F$_{3}$InSn (No. 11) by r2SCAN+rVV10 (remark: elastically unstable) => elastic modulus c$_{11}$ 76.7 GPa, elastic modulus c$_{12}$ 20.8 GPa, elastic modulus c$_{13}$ 19.6 GPa, elastic modulus c$_{22}$ 36.0 GPa, elastic modulus c$_{23}$ 9.0 GPa, elastic modulus c$_{33}$ 21.7 GPa
Mg$_{2}$Ni$_{2}$Zn (No. 71) by r2SCAN meta-GGA => elastic modulus c$_{44}$ 30.9 GPa, elastic modulus c$_{55}$ 34.7 GPa, elastic modulus c$_{66}$ 58.0 GPa
Al$_{2}$Zn$_{3}$ (No. 70) by r2SCAN meta-GGA => real part of the dielectric function at 633 nm -34, absorptive part ε$_{2}$ of the complex permittivity for 633 nm light 57
DyCrO3 (Pnma) by r2SCAN+U => shortest Cr–O distance 1.98 Å, shortest Dy–O distance 2.23 Å
GaGeNbO$_{6}$ (No. 102) by HSE06 hybrid DFT => theoretical bandgap energy 3.35 eV
Al$_{2}$S$_{3}$ (No. 12) by rSCAN => theoretical bandgap energy 2.10 eV; vs experiment: Al2S3 (α, P61): band gap = 4.1 eV (300 K)
chalcopyrite In$_{0.5}$Ga$_{0.5}$P, CB electrons by r2SCAN + SOC => maximum S²σ/τ at room temperature 23 ×10¹⁰ W/(m K² s), maximum S²σ/τ at 600 K 73 ×10¹⁰ W/(m K² s), maximum S²σ/τ at 900 K 130 ×10¹⁰ W/(m K² s)
CuSn (P6/mmm) by AM05 => lowest Γ-point phonon frequency excluding acoustic modes (imaginary reported as negative) 25.80 cm⁻¹
GeSeTe (No. 1) by r2SCAN+rVV10 => B/G ratio 2.26, P-wave velocity V$_{P}$ 2.66 km s⁻¹, transverse sound velocity 1.40 km s⁻¹, v$_{m}$ 1.57 km s⁻¹, Θ$_{D}$ 149 K, minimum lattice thermal conductivity κ$_{min}$ 0.31 W/m·K
Sc2TeO6 (P42/mnm) by r2SCAN meta-GGA => m$_{e}$* 1.70 m_0
Al$_{4}$As$_{2}$GeSe (No. 121) by DFT-LDA (remark: doubtful: it includes the strain energy of another functional's geometry) => ΔH$_{f}$ -0.40 eV per atom
Sc$_{2}$Te$_{3}$ (No. 12) by r2SCAN+rVV10 => volumetric mass density 5.29 g/cc, energy above the convex hull of competing phases -49 meV per atom, cohesive energy 4.63 eV per atom; vs experiment: Sc2Te3 (hexagonal): density = 5.29 g/cm³ (298 K); Sc2Te3 (phase not stated): cohesive energy = 4.38 eV per atom (heats of formation)